[MACE-MPA-0 (machine-learned potential)] O3-NaCrO2 (space group R-3m) (remark: not the ground state): volume of the unit cell (hexagonal axes, Z = 3) = 130.6 Å³
[WC] LaB₄C₄ (space group P-6m2, hexagonal): cell volume V = 115.4 Å³, number of formula units Z = 1
[r2SCAN0] HoNiSb (space group F-43m, cubic): volume of the unit cell (12 atoms) = 245.3 Å³, volume per atom = 20.44 Å³
[MACE-MPA-0+D3(BJ) (machine-learned potential)] Y₂AlGaO₆ (space group P2₁/c, monoclinic): conventional cell volume = 214.6 Å³, number of formula units Z = 2, volume per atom = 10.73 Å³
[DFT-PBEsol] Pb₃ZnSTe₃ (space group R3m, rhombohedral): unit-cell volume (hexagonal axes) = 683.7 Å³, number of formula units Z = 3
[rVV10] Ba₃Sb₂S₄Te₂ (space group R-3m, rhombohedral): unit cell volume (hexagonal axes) = 1063 Å³, number of atoms in the cell = 33
[hybrid DFT (HSE06)] anatase-type SnO2 (space group I41/amd): unit cell volume = 162.4 Å³, number of atoms in the cell = 12
[MACE-MPA-0 (machine-learned potential)] CaZn₅Te₆ (space group P3m1, trigonal): conventional cell volume = 383.4 Å³, number of formula units Z = 1, volume per atom = 31.95 Å³
[DFT (r2SCAN)] YMgZn4 (space group P6/mmm): unit cell volume (6 atoms) = 109.1 Å³, volume per atom = 18.19 Å³
[DFT (r2SCAN)] Y4Rh9Si5 (space group R-3m): unit cell volume (hexagonal axes, Z = 3) = 879.7 Å³, volume per atom = 16.29 Å³
[hybrid DFT (HSE06)] CaCd(CO₃)₂ (space group P-6, hexagonal): volume of the conventional unit cell (Z = 1) = 123.0 Å³
[DFT (r2SCAN)] Sr₄AgSn (space group C2/c, monoclinic): cell volume V (Z = 4) = 972.7 Å³, volume per atom = 40.53 Å³
[r2SCAN+rVV10] Cs₄AgAuSb₂ (space group C2/m, monoclinic): cell volume V (Z = 2) = 648.8 Å³
[optPBE-vdW] CdAlAsO (space group Pca2₁, orthorhombic): unit-cell volume (16 atoms) = 316.6 Å³
[DFT-PBEsol] Ta₂InC (space group R3m, rhombohedral): volume of the conventional unit cell (hexagonal axes) = 182.7 Å³, number of atoms in the cell = 12, volume per atom = 15.23 Å³
[r2SCAN+rVV10] WPtS₂Se₂ (space group C2/m, monoclinic): cell volume = 247.4 Å³, number of formula units Z = 2, volume per atom = 20.61 Å³
[PW91] Zr4PtZn (space group C2/m): unit cell volume = 242.5 Å³, number of formula units Z = 2, volume per atom = 20.20 Å³
[Stillinger-Weber (force field)] 8H-ZnS (space group P63mc): cell volume (16 atoms) = 316.0 Å³
[optPBE-vdW] MgHfCuZn (space group F-43m, cubic): unit cell volume = 268.7 Å³, number of formula units Z = 4
[r2SCAN+rVV10] NaAgBi₂Te₄ (space group P2/m, monoclinic): unit cell volume (8 atoms) = 243.5 Å³
[DFT (r2SCAN)] BaBi₃O₄SeI (space group P4/nmm, tetragonal): unit-cell volume = 435.2 Å³, number of formula units Z = 2
[DFT (LDA)] W2RuCuAl8 (space group P312): volume of the conventional unit cell (Z = 1) = 172.2 Å³
[r2SCAN+U] Mn3Si3B2O12 (space group Ia-3d): volume of the conventional unit cell = 1419 Å³, number of atoms in the cell = 160
[DFT-PBEsol] ScPtH (space group P4/mmm, tetragonal): cell volume V = 37.29 Å³, number of atoms in the cell = 3, volume per atom = 12.43 Å³
[AM05] cubic barium ruthenium trioxide (remark: doubtful): unit-cell volume (5 atoms) = 63.38 Å³, volume per atom = 12.68 Å³
[r2SCAN+D4] ordered Ba₀.₅Ca₀.₅InAlTe₄ (space group P422, tetragonal): unit cell volume = 493.2 Å³, number of atoms in the cell = 14
[DFT (r2SCAN)] Y₂Sc₂AlN₅ (space group Immm, orthorhombic): unit-cell volume (20 atoms) = 245.5 Å³
[DFT-PBEsol] Ga₃Sn (space group Pm-3m, cubic): cell volume = 80.71 Å³, number of formula units Z = 1
[DFT (r2SCAN)] Li2CO3 (space group Cmc21): volume of the unit cell = 225.1 Å³, number of formula units Z = 4
[SevenNet-l3i5+D3(BJ) (machine-learned potential)] zinc blende beryllium monoxide: unit-cell volume (8 atoms) = 54.57 Å³
[DFT-PBEsol] spinel CdCr2S4 (space group Fd-3m): unit-cell volume (Z = 8) = 1046 Å³, volume per atom = 18.67 Å³
[HSE06+D3] Rn (space group P6₃/mmc, hexagonal): volume of the unit cell (2 atoms) = 153.6 Å³, volume per atom = 76.82 Å³